First-principles data

r2SCAN meta-GGA gives BaIr$_2$BP [I4mm, No. 107] a DOS at the Fermi level of 0.23 per eV per atom.

r2SCAN meta-GGA predicts that intermetallic LaRuPd$_2$Ga$_4$ [R-3m, No. 166] has a DOS at the Fermi level of 0.42 per eV per atom.

r2SCAN meta-GGA predicts that PdPtZn6 [P4/mmm] has a DOS at the Fermi level of 0.27 per eV per atom.

r2SCAN meta-GGA predicts that V2Mo3Cr [Cmmm] has a DOS at the Fermi level of 0.52 per eV per atom.